DFT results

Compound & Symmetry & System & Functional & Remark & Result \\
\hline
Fm-3m DyH2(110)/F-43m YNiBi(110) junction & - & - & r2SCAN+rVV10 & this method failed a lab check: work of separation & work per unit area to separate the interface into two free surfaces 1.40 J/m^2 \\
BeSiP2 & I-42d & Si on P's site & r2SCAN with HSE06 band edges & - & number of singly occupied orbitals in the 0 charge state 1; number of singly occupied orbitals in the -1 charge state 0.00 \\
CdInPSe & R3m, rhombohedral & - & r2SCAN+rVV10 and r2SCAN & - & Fröhlich α (electrons) 0.203; polaron binding energy E_pol (electron) 6.4 meV; effective mass of the electron polaron 0.081 m₀; hole Fröhlich parameter α_h 0.485; polaronic binding energy of a hole 15 meV; hole polaron effective mass 0.49 m₀ \\
lead mercury telluride (PbHgTe2) & C2, monoclinic & - & MACE-MPA-0 (machine-learned potential) & - & average volume per atom 32.9 Å³/atom \\
InGa3ScAlN6 & R3, rhombohedral & - & DFT-r2SCAN & - & direction-averaged hole mass m_h (harmonic mean) 0.573 m₀; mixing energy relative to InGa3Al2N6 and InGa3Sc2N6 in the R3 structure -0.822 meV atom⁻¹ \\
RbCu2VS4 & Ama2 & holes & HSE06 with spin–orbit coupling & - & Seebeck coefficient at 900 K and a carrier concentration of 1e+18 cm⁻³ 785 μV K⁻¹; Seebeck coefficient at 900 K and a carrier concentration of 1e+19 cm⁻³ 587 μV K⁻¹; Seebeck coefficient at 900 K and a carrier concentration of 1e+20 cm⁻³ 389 μV K⁻¹; Seebeck coefficient at 900 K and a carrier concentration of 1e+21 cm⁻³ 195 μV K⁻¹ \\
AsSe2 & C2/m, monoclinic & - & r2SCAN+rVV10 & has imaginary modes & largest imaginary phonon frequency -76 cm-1; phonon cutoff frequency 283 cm-1; highest longitudinal-optic mode frequency at the Brillouin zone centre 280 cm-1 \\
gallium aluminum chromium oxide (Ga2AlCrO6) & R3, rhombohedral & 600 K & r2SCAN+U & - & cubic anharmonic force as a percentage of the harmonic force at classical thermal displacements 18; percentage contribution of four-phonon processes to the scattering of heat-carrying phonons 7; wave-like tunneling share of κ_L in percent 10 \\
HI & Cmc2_1, orthorhombic & at 1 GPa & DFT (LDA) & without LO-TO splitting & highest-frequency Γ mode without LO–TO splitting 1368 cm-1 \\
strontium gallium germanide (SrGaGe) & P6_3/mmc, hexagonal & - & DFT-r2SCAN & - & free-carrier plasma frequency 2.9 eV; Fermi velocity v_F (rms) 0.48 ×10⁶ m/s; ω_log 11 meV; λ-weighted rms phonon frequency √⟨ω²⟩ 12 meV; λ⟨(ħω)²⟩ 110 meV²; phonon energy at 50% of the integrated e-ph coupling strength λ 9.3 meV \\
bismuth telluride (Bi8Te3) & R-3m, rhombohedral & - & r2SCAN+rVV10 & - & u_rms of Bi along c at 298 K 0.133 Å; Bi RMS displacement ⊥ c at 298 K 0.117 Å; u_rms of Te along c at 298 K 0.113 Å; Te RMS displacement ⊥ c at 298 K 0.105 Å \\
TiO(NO3)2 & P21/m & - & at 0 K, the Pockels tensor & - & largest clamped electro-optic coefficient 0.00 pm/V; maximum clamped electro-optic figure of merit n³r/ε (ε along the field) 0.00 pm/V; maximum clamped electro-optic figure of merit n³r 0.00 pm/V \\